Y2Sc2AlN5 (R-3m)
functional: hybrid DFT (HSE06)
formation energy: -1.70 eV per atom